r²SCAN+U run on Ba4Sr2Mg2MnZrMo2O18 (Immm, orthorhombic) finished: cell volume (Z = 2) = 784.8 Å³
GGA-PBEsol run on TiCr5Se6 (P-31m, trigonal) (remark: doubtful) finished: cell volume (Z = 1) = 205.1 Å³
r²SCAN run on Cs2Rb2Al3F13 (P4/mmm) finished: cell volume (20 atoms) = 306.4 Å³, volume per atom = 15.32 Å³
DFT-LDA run on NaYF4 (R-3m, rhombohedral) finished: cell volume (hexagonal axes) = 230.6 Å³, number of atoms in the cell = 18
r²SCAN+D3(BJ) run on NH4At (Imm2, orthorhombic) finished: cell volume (12 atoms) = 199.6 Å³
r²SCAN run on Pd4AuGaP (P4/mmm, tetragonal) finished: cell volume = 106.7 Å³, number of formula units Z = 1
PET-OMAD-S (machine-learned potential) run on Rb2Cs2Au8As3P (C222, orthorhombic) (remark: doubtful: it relaxed to a cell whose proportions differ from the given one's by over 8%) finished: cell volume = 1016 Å³, number of atoms in the cell = 32
GGA-PBEsol run on BaSr4Ca8 (C2/m, monoclinic) finished: cell volume = 1177 Å³, number of atoms in the cell = 26
GGA-PBE run on BaPb2Sn3O9 (P4/mmm, tetragonal) finished: cell volume = 214.0 Å³, number of atoms in the cell = 15
GGA-PBE run on InAu2Sb3 (Imm2, orthorhombic) finished: cell volume (Z = 2) = 347.5 Å³
PET-MAD-S 1.6 (machine-learned potential) run on Nb2Mo3W (P3m1, trigonal) finished: cell volume (6 atoms) = 98.96 Å³, volume per atom = 16.49 Å³
r²SCAN run on TaRuNiSi3 (Cm, monoclinic) finished: cell volume = 180.8 Å³, number of formula units Z = 2